First-principles data

DFT (PBEsol) predicts that IrFeYSi₂ in #119 has a volume of the conventional unit cell (Z = 2) of 153.9 Å³.
DFT (r2SCAN) gives Mo₂V₂C₃ in #12 a volume of the conventional unit cell of 148.0 Å³, a number of formula units Z of 2 and a volume per atom of 10.57 Å³.